Calculated properties

- AlZnY2 (space group Amm2, no. 38): HSE12s DOS within ~0.4 eV of EF 0.761 states/eV per atom
- Cd3SiO5 (space group P4/nmm), interstitial Cd: DFT-HSE06 (remark: further charges may be stable) (2+/1+) level relative to the valence band maximum 2.45 eV, (2+/1+) level's depth below the conduction band minimum 0.07 eV, (1+/0) level relative to the valence band maximum 2.50 eV, (1+/0) level's depth below the conduction band minimum 0.02 eV
- cobalt tantalate (space group P321, no. 150): r2SCAN+U magnetic polarization J 0.12 T
- Pt7Co3 (space group C2/m, no. 12): DFT-PBEsol DOS within ~0.2 eV of EF 1.213 states/eV per atom, DOS spin polarization near EF -38.40 %, maximum local spin moment 1.899 μ_B
- MoTl2LiF6 (space group Fm-3m, no. 225): DFT-HSE06 max abs(m) in Mo atomic spheres 1.75 μ_B
- La4GeBiS2 (space group P2/m, no. 10): r2SCAN+rVV10 bare intraband plasma frequency ħω_p 3.04 eV, lowest principal unscreened plasma frequency 2.91 eV, lowest bulk plasmon energy 11.45 eV, percentage of solar radiation absorbed by an opaque slab 65 %, visible transmittance T_vis at a film thickness of 10 nm 48 %, bandwidth of hyperbolic dispersion 0.00 eV
- beta-lanthanum scandium borate (space group R32, no. 155), at T = 300 K: DFT-r2SCAN lattice thermal conductivity along the a axis within a single 100 nm grain 2.7 W m⁻¹ K⁻¹, phonon thermal conductivity in the b direction inside one 100 nm grain 2.7 W m⁻¹ K⁻¹, lattice contribution to the thermal conductivity along c within one grain of size 100 nm 2.5 W m⁻¹ K⁻¹
- bcc Cs(111)/hexagonal V2AlC(0001) junction: r2SCAN+rVV10 work of separation per unit area 1.06 J/m^2, smallest cross-interface atomic separation 3.19 Å, work function of the film minus that of the substrate -2.90 eV
- TiFe6Sn6 (space group P6/mmm): DFT-r2SCAN Sn 5p electron count per atom (filled states) 3.0, EF-referenced center of mass of the occupied Sn 5p partial DOS -3.77 eV
- Sr2SnTe2S2 (space group P21/m): r2SCAN + spin-orbit coupling (remark: The undoped crystal's own electrons and holes change the coefficient by 10 μV/K or more up to 10¹⁸ per cm³ at 600 K and up to 10¹⁹ at 900 K, and the second set's often at heavier doping and lower temperature too. Those values, of which some even have their sign reversed, hang on the gap, and on giving electrons and holes the same relaxation time. r2SCAN usually makes a gap too narrow. HSE06 gives these bands a gap of 0.87 eV) σ/τ (undoped, 300 K) 6.3e-05 ×10¹⁸ per Ω m s, σ/τ (undoped, 600 K) 0.029 ×10¹⁸ per Ω m s, σ/τ (undoped, 900 K) 0.29 ×10¹⁸ per Ω m s
- Ga2SiTe (space group I-42d, no. 122): DFT (LDA) V/N 25.0 A^3/atom
- B8 magnesium telluride, I at the Te position (ITe), in the growth regime where the defect forms most readily: r2SCAN+rVV10 with HSE06 band edges defect formation energy ΔHD,q (q = +1, EF = EV) -1.06 eV, defect formation energy ΔHD,q (q = 0, EF = EV) 0.43 eV
- fluorite-type lanthanum dihydride (space group Fm-3m, no. 225): DFT-r2SCAN density 5.15 g/cm^3, energy relative to competing phases -17 meV atom⁻¹, atomisation energy per atom 3.60 eV atom⁻¹, total DOS at the Fermi energy 0.30 per eV per atom; vs experiment: density = 5.14 g/cm³ (fcc)
- WSc2N4 (space group Pnma, no. 62): DFT-r2SCAN density 5.99 g/cm^3, atomisation energy per atom 6.48 eV atom⁻¹
- Mn5V2O12H4 (space group C2/m, no. 12): r2SCAN+U shifted to the HSE06 gap n∞ 2.05, ε∞ 4.18, refractive index at 589 nm 2.15, birefringence Δn at long wavelengths 0.026, birefringence value (Δn) at λ = 589 nm 0.038, reciprocal dispersive power 11; vs experiment: refractive index = 1.81 (at 589 nm, greatest principal value)
- α-rhombohedral boron, +2.4% (11-20) biaxial strain, out-of-plane dimension fixed: DFT-HSE06 computed smallest valence-to-conduction band gap at the same k-point 2.565 eV, mh* (harmonic average over directions) 0.285 m_0, elastic strain energy 14.61 meV atom⁻¹, ⟨σ∥⟩ (tension positive) 13.20 GPa; vs experiment: B (amorphous): smallest direct gap = 2.08 eV (298 K, onset of direct absorption, tentative assignment, 0.37 um film, optical absorption); unstrained B (β-rhombohedral, R-3m): hole mass = 1.8 m_e